DFT results

crystal, space group, theory, cohesive energy gain due to electron correlation [eV atom⁻¹]
KLi2Sb, "Fm-3m, #225", derived from AFQMC on cohesion (with the RPA's size correction), 1.15